Cd2Zn3SeSTe3 (space group Cm), Cm order with 56% unlike pairs
functional: vdW-DF-C09
remark: doubtful: it includes the strain energy of another functional's geometry
energy relative to the Cm ordering with 67% unlike pairs: 0.445 meV atom⁻¹